r2SCAN gives RaLa$_{3}$Sc$_{4}$O$_{12}$H in Pm, no. 6 an average QTAIM atomic volume of Ra of 24.0 Å3, an average QTAIM atomic volume of La of 18.5 Å3, an average QTAIM atomic volume of Sc of 8.3 Å3, an average QTAIM atomic volume of O of 13.6 Å3 and an average QTAIM atomic volume of H of 1.4 Å3. r2SCAN+rVV10 predicts that Pmmn Ag3Sn(100) on Pm-3m YPd3(111) has a work of separation of 2.62 J/m^2, a minimum atom–atom distance between film and substrate of 2.69 Å and a contact potential of 0.364 eV. r2SCAN with HSE06 band edges predicts that the Cu interstitial ($\mathrm{Cu_{i}}$) in Nb$_{2}$O$_{14}$S$_{3}$ in Pna2$_{1}$, no. 33 (in the growth that favours it most) (remark: further charges may be stable) has a charge-state +3 formation energy (E$_{F}$ at the VB maximum) of -5.12 eV, a charge-state +2 formation energy (E$_{F}$ at the VB maximum) of -4.82 eV and a charge-state +1 formation energy (E$_{F}$ at the VB maximum) of -2.46 eV. r2SCAN gives the Au-In-Ga compound AuInGa$_{3}$ in P2$_{1}$/m, no. 11 a perceptual lightness L* of 92, a CIELAB a* of 0.00, a CIELAB b* of 0.00 and a C* of 0.00. r2SCAN+rVV10 predicts that TlAgTe(001) with a CoSi$_{2}$(111) overlayer (remark: this method failed a lab check: work of separation) has a work of separation of 1.28 J/m^2. r2SCAN+rVV10 shifted to the HSE06 gap gives C$_{9}$H$_{11}$NO$_{5}$S in P2$_{1}$, no. 4 a n(0) of 1.68, a high-frequency dielectric constant ε$_{∞}$ of 2.83, a real refractive index (589 nm) of 1.71, a zero-frequency electronic birefringence Δn(0) of 0.108, a birefringence at a wavelength of 589 nm of 0.127 and an Abbe coefficient of 32. LDA gives a neutral Ge-on-Zn antisite defect ($\mathrm{Ge_{Zn}}$) (5-fold site) in strontium platinum zinc germanide Sr$_{2}$PtZn$_{3}$Ge$_{4}$ in P$\bar{4}$m2, no. 115 (30-atom cell) a DOS near E$_{F}$ (about ±0.4 eV) of 0.302 states/eV per atom. r2SCAN gives the Ti-Bi compound Ti$_{3}$Bi$_{2}$ in R$\bar{3}$m, no. 166 a lowest optical phonon frequency at Γ (imaginary shown as negative) of 71.21 cm-1.